First-principles data

DFT (r2SCAN) predicts that La5O4(TeO3)2I3 (space group C2/m) has a calculated least direct gap with spin-orbit coupling of 3.01 eV. DFT (r2SCAN) predicts that TlBiCd2O6 (space group P2_1/c) has a calculated least direct gap with spin-orbit coupling of 0.07 eV. r²SCAN+rVV10 gives Rb4CuAuP2 (space group C2/m) a calculated least direct gap with spin-orbit coupling of 1.12 eV. DFT (r2SCAN) gives Mg2InPaO6 (space group R3) a calculated least direct gap with spin-orbit coupling of 3.44 eV.